DFT results

Task: estimate the PBEsol result for Hf2NbCo9 (No. 166).
Answer: volume of the conventional unit cell (hexagonal axes) 436.0 Å³ and number of atoms in the cell 36